Simulation summary

DFT-PBEsol predicts that trimagnesium dinitride (P63/mmc) (under biaxial strain of +1% in the (0001) plane) has a calculated Eg (direct) of 1.295 eV. As measured, unstrained Mg3N2 (anti-bixbyite, Ia-3) has a band gap of 2.8 eV.

GLLB-SC gives CuPt-ordered Ga2PAs (R3m) (at 2 GPa) a calculated Eg (direct) of 1.970 eV. Measurements on GaP0.5As0.5 (alloy, F-43m) find a smallest direct gap of 2.04 eV (polycrystal, 1e+17 carriers per cm³, 300 K, electroreflectance).

HISS+SOC predicts that HgCd2Zn3Te6 (P3m1) has a calculated Eg (direct) of 1.241 eV, a hole conductivity effective mass (directional harmonic mean) of 0.196 mₑ, a VRH shear modulus G of 20.22 GPa, a Young's modulus (Voigt–Reuss–Hill average) of 53.03 GPa, an elastic stiffness coefficient c11 of 76.62 GPa and an elastic stiffness coefficient c12 of 31.93 GPa.

rev-vdW-DF2 predicts that elemental chlorine (Cmce) (pressure: 3 GPa) has a calculated Eg (direct) of 2.119 eV.

optB88-vdW gives Sr2SeTe (P4/nmm) a calculated Eg (direct) of 1.760 eV.

DFT-r2SCAN gives Al5Ga3Sb4As4 (Cm) a calculated Eg (direct) of 0.401 eV.

SOGGA11-X gives cobalt tribromide (C2/m) a calculated Eg (direct) of 4.565 eV.

DFT-HSE06 predicts that Ag2SiSeTe2 (Cmc21) (+1.6% biaxial strain in the (100) plane, other dimensions held) has a calculated Eg (direct) of 1.319 eV.

DFT-HSE06 predicts that HfSnGe2O8 (C2/m) has a calculated Eg (direct) of 3.728 eV.

r2SCANh predicts that Ag15P4S16Cl3 (I-43d) (under biaxial strain of -3% in the (110) plane) has a calculated Eg (direct) of 2.510 eV.

DFT-r2SCAN predicts that GaAlN2 (R3m) (-1% biaxial strain in the (0001) plane) has a calculated Eg (direct) of 3.265 eV.

HSE06@PBE predicts that alpha-lithium iodate(10-10) surface (t_film = 4.7 Å) has a calculated Eg (direct) of 6.164 eV.